{"compound": "CuAu-type NiPt", "method": "DFT-r2SCAN", "volume per atom [Å³/atom]": 13}
{"compound": "AgCu2SbSe4", "space_group": "I-42m", "method": "DFT-r2SCAN", "volume per atom [Å³/atom]": 24}
{"compound": "La3Cu8Ga3", "space_group": "C2/m", "method": "DFT-r2SCAN", "volume per atom [Å³/atom]": 18}
{"compound": "Bi12Ir15Sb5S16", "space_group": "R3", "method": "r2SCAN+rVV10", "volume per atom [Å³/atom]": 20}
{"compound": "Na22Sb7S31", "space_group": "P2", "method": "DFT-r2SCAN", "volume per atom [Å³/atom]": 25}
{"compound": "Co2NiAl", "space_group": "P4/mmm", "system": "-1% uniaxial strain parallel to [110]", "method": "mBEEF", "volume per atom [Å³/atom]": 11}
{"compound": "LaNi2Ge", "space_group": "Cmcm", "system": "(001)-plane biaxial strain: -1.6%", "method": "DFT-r2SCAN", "volume per atom [Å³/atom]": 18}
{"compound": "La3FeAl2O9", "space_group": "Cmmm", "system": "+0.8% uniaxial strain parallel to [010]", "method": "DFT-PBEsol", "remark": "doubtful", "volume per atom [Å³/atom]": 11}